First-principles data

r2SCAN predicts that an a-TaYO4/4H-SiC gate stack (remark: a learned potential made the glass) has a gate insulator density ρ_ins of 6.55 g/cc and an ε_inf (insulator) of 3.91. r2SCAN predicts that amorphous Hf0.6Al0.4O1.8 on 4H-SiC (remark: a learned potential made the glass) has a gate insulator density ρ_ins of 6.80 g/cc and an ε_inf (insulator) of 3.50. r2SCAN gives an a-AlBO3/InAs gate stack (remark: a learned potential made the glass; this method failed its lab check) a gate insulator density ρ_ins of 2.265 g/cc and an ε_inf (insulator) of 2.307. r2SCAN predicts that amorphous Nd0.6Sc0.4O1.29N0.14 on monolayer WSe2 (remark: a learned potential made the glass; this method failed its lab check) has a gate insulator density ρ_ins of 5.622 g/cc and an ε_inf (insulator) of 4.430. r2SCAN gives an a-La0.7Be0.3O1.35/SiGe gate stack (remark: a learned potential made the glass; this method failed its lab check) a gate insulator density ρ_ins of 5.687 g/cc and an ε_inf (insulator) of 3.991. r2SCAN predicts that an a-Ta0.7Lu0.3O2.2/4H-SiC gate stack (remark: a learned potential made the glass) has a gate insulator density ρ_ins of 7.775 g/cc and an ε_inf (insulator) of 3.894. r2SCAN predicts that an a-ZrO2/1L WSe2 gate stack (remark: a learned potential made the glass; this method failed its lab check) has a gate insulator density ρ_ins of 5.262 g/cc and an ε_inf (insulator) of 4.525. r2SCAN gives an a-Hf0.8Si0.2O2/Ge gate stack (remark: a learned potential made the glass; this method failed its lab check) a gate insulator density ρ_ins of 7.285 g/cc and an ε_inf (insulator) of 3.510. r2SCAN gives amorphous Hf0.7Sr0.3O1.7 on 4H-SiC (remark: a learned potential made the glass) a gate insulator density ρ_ins of 7.397 g/cc and an ε_inf (insulator) of 3.642.